First-principles data

Q: What does r2SCAN give for F₇RbTl₂Zn₂ [I4/mmm]?
A: The V_zz at the Zn nucleus is -1.72 ×10²¹ V/m², the asymmetry parameter η of the Zn EFG tensor is 0.00, the Zn quadrupolar coupling magnitude is 5.07 MHz and the frequency of the uppermost Zn NQR line is 1.52 MHz.

Task: estimate the PBEsol result for In₅RuSc [P4/mmm].
Answer: formation energy per atom -0.25 eV per atom